DFT results

We ran PBEsol+DMFT on Y4Co3Ga (Pmm2) and found that its Sommerfeld coefficient is 33.496 mJ/(mol K²).